KYGeS4 (space group P21) | r2SCAN+rVV10 | crystal density 3.14 g/cm^3 | decomposition energy ΔEd (compound minus competing phases) -22 meV/atom | crystal binding energy relative to isolated atoms 4.56 eV per atom
trigonal VCl2 (space group #163) | r2SCAN+rVV10 | crystal density 3.26 g/cm^3 | crystal binding energy relative to isolated atoms 4.25 eV per atom; vs experiment: VCl2 (P-3m1): density = 3.09 g/cm³ (293 K), cohesive energy = 3.98 eV per atom (heats of formation)